Computed values

compound, space group, system, method, AMSET thermopower at 900 K for 10¹⁹ cm⁻³ hole doping [μV K⁻¹], peak thermoelectric power factor (PF) for holes calculated with AMSET at 900 K [μW/(cm K²)], maximum p-type power factor along the best axis at 900 K from AMSET [μW/(cm K²)], "thermoelectric power factor (PF) anisotropy ratio, best/worst axis, with hole doping optimized for the best axis (AMSET, T = 900 K)", maximum p-type thermoelectric figure of merit at 900 K (assumed κL)
tetragonal AlInSb₂, "I-42d, no. 122", "temperature: 900, bands: hse06, carriers: holes, doping: 19", "AMSET without the carriers' screening of phonons (r2SCAN's bands fitted to HSE06's, with spin-orbit coupling)", 390, 39.4, 39.6, 1.0, 1.60